According to PBE, In₂GaBSb₄ [Pm] has a volume of the unit cell (Z = 1) of 238.7 Å³.

At the r²SCAN level, Al₃CoLi₂ [P3̄m1] shows a volume of the unit cell of 77.10 Å³ and a number of formula units Z of 1.

According to PBE, TlLi₃I₄ [I4̄2m] has a volume of the unit cell (Z = 2) of 626.9 Å³.

At the r²SCAN level, Zn₆Ge₅SiAs₁₂ [C2] shows a volume of the unit cell (Z = 2) of 1073 Å³ and a volume per atom of 22.35 Å³.